First-principles data

formula & symmetry & method & result \\
\hline
K4HCl3 & Cmmm & r²SCAN+rVV10 & avg. Bader vol. (K) 22.3 Å^3; avg. Bader vol. (H) 25.9 Å^3; avg. Bader vol. (Cl) 38.6 Å^3 \\
orthorhombic FrEuSiS$_4$ & P2$_1$2$_1$2$_1$, No. 19 & r²SCAN+rVV10 & avg. Bader vol. (Fr) 42.9 Å^3; avg. Bader vol. (Eu) 18.0 Å^3; avg. Bader vol. (Si) 5.4 Å^3; avg. Bader vol. (S) 32.3 Å^3 \\
Ca4ZnAl3 & Pmm2 & DFT (r2SCAN) & avg. Bader vol. (Ca) 16.6 Å^3; avg. Bader vol. (Zn) 37.0 Å^3; avg. Bader vol. (Al) 37.7 Å^3 \\
triclinic InAsO$_4$·H$_2$O & P-1, No. 2 & DFT (r2SCAN) & avg. Bader vol. (In) 11.6 Å^3; avg. Bader vol. (H) 1.6 Å^3; avg. Bader vol. (As) 7.7 Å^3; avg. Bader vol. (O) 15.3 Å^3 \\
CoSnF6·6H2O & P-1 & r²SCAN+U+rVV10 & avg. Bader vol. (Co) 9.2 Å^3; avg. Bader vol. (Sn) 9.3 Å^3; avg. Bader vol. (O) 18.4 Å^3; avg. Bader vol. (H) 1.8 Å^3; avg. Bader vol. (F) 16.8 Å^3 \\
wolframite-type FeVO$_4$ & - & r²SCAN+U & avg. Bader vol. (Fe) 7.6 Å^3; avg. Bader vol. (V) 6.3 Å^3; avg. Bader vol. (O) 11.4 Å^3 \\
orthorhombic Ba$_3$ZrF$_{10}$ & Cmcm, No. 63 & DFT (r2SCAN) & avg. Bader vol. (Ba) 23.5 Å^3; avg. Bader vol. (Zr) 9.3 Å^3; avg. Bader vol. (F) 14.2 Å^3 \\
triclinic CuFeP$_2$O$_7$ & P1, No. 1 & r²SCAN+U & avg. Bader vol. (Cu) 10.7 Å^3; avg. Bader vol. (Fe) 9.3 Å^3; avg. Bader vol. (P) 2.7 Å^3; avg. Bader vol. (O) 13.6 Å^3 \\